With DFT-r2SCAN, we obtain for ZnMn₂W (space group P4/mmm, #123) (remark: doubtful) a volume of the unit cell of 57.22 Å³ and a number of atoms in the cell of 4.
Calculations on NaSr4B3N6 (space group Im-3m) with r²SCAN+rVV10 yield a volume of the unit cell (28 atoms) of 423.1 Å³.